First-principles data

When CaLa2Te3 (space group P-3m1) is calculated with r²SCAN+SOC, the conventional cell volume is 202.3 Å³, the number of atoms in the cell is 6 and the volume per atom is 33.71 Å³.
When Zr5Mo11TcSbO48 (space group Cm) is calculated with r²SCAN+rVV10, the unit-cell volume (Z = 2) is 2008 Å³ and the volume per atom is 15.21 Å³.
We ran PBEsol on In3Ga2As5 (space group P4/mmm) and found that its conventional cell volume is 228.3 Å³, its number of formula units Z is 1 and its volume per atom is 22.83 Å³.
We ran LDA on indium(III) phosphate (InPO4) (space group Pnma) and found that its volume of the unit cell (Z = 4) is 291.0 Å³.